Calculated properties

r2SCAN run on Zr2ZnN in R-3m finished: zirconium 4d density of states at the Fermi energy per eV per zirconium atom = 0.63, zinc 3d density of states at the Fermi energy per eV per zinc atom = 0.012, nitrogen 2p density of states at the Fermi energy per eV per nitrogen atom = 0.11
r2SCAN run on Pd6Cu2Sb in C2/m, no. 12 finished: N(EF) = 0.44 per eV per atom
r2SCAN run on Ag4Cu6F19 in I23, no. 197 finished: pressure derivative of the band gap = -13.6 meV/GPa, calculated band gap volume deformation potential = 0.76 eV, calculated rate of change of the minimum vertical gap with the natural logarithm of volume = 0.59 eV, logarithmic volume derivative of the magnetic moment = -0.05, K = 55.6 GPa
r2SCAN+rVV10 run on NaLiPbCl4 in Imma, no. 74 finished: ΔE_hull = 60 meV atom⁻¹, cohesion energy = 3.37 eV atom⁻¹, ρ = 3.51 g cm⁻³, E_form (SOC) = -1.744 eV atom⁻¹
HSE06 run on Rb4HCl2Br in P2/m, +0.5% uniaxial strain along [100] finished: minimum optical phonon frequency ω_min at the Γ point (imaginary modes negative) = 35.95 cm⁻¹
r2SCAN run on HfAgAu2 in Fm-3m, no. 225 finished: electronic density of states N(EF) with SO coupling = 0.51 per eV per atom
r2SCAN shifted to the HSE06 gap run on lithium hexahydridoplatinate(IV) in Fm-3m, no. 225 finished: direct absorption onset at α = 10 μm⁻¹ = 5.65 eV, coefficient of direct absorption for 589 nm light = 0.00 per μm, ideal PCE at 0.5 μm absorber thickness (direct transitions only) = 0.0 %
r2SCAN run on Ti3Co2Ni in C2/c, no. 15, -0.75% uniaxial strain parallel to [001] finished: lattice constant a = 4.944 Å, lattice constant b = 13.59 Å, c-axis lattice parameter = 4.911 Å, ρ = 6.715 g cm⁻³, mean nearest-neighbor separation = 2.444 Å, d_min(Ni–first shell) = 2.418 Å
r2SCAN run on CaNiZn in C2/m, no. 12 finished: N(EF) = 0.53 per eV per atom
PBEsol run on Ag2CdSiS4 in I-42m, no. 121 (remark: doubtful) finished: average ε∞ = 6.997, average lattice thermal conductivity at room temperature = 0.801 W m-1 K-1, lattice contribution to the thermal conductivity normal to the c axis at room temperature = 0.829 W m-1 K-1, Tr(κL)/3 at room temperature with zero isotopic mass variance = 0.803 W m-1 K-1, orientationally averaged refractive index in the long-wavelength limit = 2.645
r2SCAN run on TiRuP in P-62m, no. 189 finished: bulk resistivity times mean free path along the axis where the product is largest = 29.3 ×10⁻¹⁶ Ω m²
r2SCAN run on Mn3SiC in Cmcm, no. 63 finished: net magnetization = 1.47 μ_B/atom
r2SCAN run on Ni2Pd4Cu in P1 finished: magnetisation μ0M = 0.35 T, P(EF) = -60 %
r2SCAN run on Cs3RbCd2H8 in P-3m1 finished: number of electrons in occupied 5p states per Cs atom = 6.0, barycentre of the filled part of the Cs 5p band referenced to the valence band edge Ev = -7.84 eV, number of electrons in occupied 4p states per Rb atom = 6.0, barycentre of the filled part of the Rb 4p band referenced to the valence band edge Ev = -10.29 eV, number of electrons in occupied 4d states per Cd atom = 10, barycentre of the filled part of the Cd 4d band referenced to the valence band edge Ev = -6.64 eV
LDA run on ZrMoS4 in Pmmn, no. 59, +2.4% uniaxial strain parallel to [100] finished: DOS within ~0.4 eV of EF = 0.618 states/eV per atom
r2SCAN+rVV10 run on Cs3Pu2Cl8 in P-1, no. 2 finished: ΔE_hull = 34 meV atom⁻¹, cohesion energy = 3.95 eV atom⁻¹, ρ = 4.27 g cm⁻³, E_form (SOC) = -2.361 eV atom⁻¹
r2SCAN run on MgZr3Au2NiAl2 in Amm2, no. 38 finished: formation energy = -0.61 eV atom⁻¹
HSE06 run on Er2SiO4S in Cmce, no. 64 (remark: 4f levels left out) finished: calculated band gap = 3.85 eV
r2SCAN with HSE06 band edges run on Y2OS2 in P2_1/c, no. 14, oxygen monovacancy (remark: further charges may be stable) finished: number of unpaired electrons (q = +2) = 0.00, number of unpaired electrons (q = +1) = 1, number of unpaired electrons (q = 0) = 0.00
r2SCAN run on AcCrPoO6 in P-31c, no. 163 finished: net magnetization = 0.00 μ_B/atom
r2SCAN run on AcGa(PO4)2 in P-3, no. 147 finished: number of electrons in occupied 4s states per Ga atom = 0.5, barycentre of the filled part of the Ga 4s band referenced to the valence band edge Ev = -7.46 eV, number of electrons in occupied 4p states per Ga atom = 0.8, barycentre of the filled part of the Ga 4p band referenced to the valence band edge Ev = -5.34 eV, number of electrons in occupied 6d states per Ac atom = 1.0, barycentre of the filled part of the Ac 6d band referenced to the valence band edge Ev = -2.77 eV
r2SCAN run on LuTaO4 in I41/a finished: ΔE(VB1–VB2) = 0.00 eV
r2SCAN+rVV10 run on Ba2GdInSe5 in Cmc2_1, no. 36, temp. 600 K finished: median mean free path (MFP) of heat-conducting phonons = 11 nm, median vg of heat-carrying phonons = 1.6 km/s, median τph (heat carriers) = 6.4 ps
TM run on Cu2ZnSnSe3Te in Cm, no. 8, ε_biax = -2.4% in the (001) plane finished: calculated band gap = 0.00 eV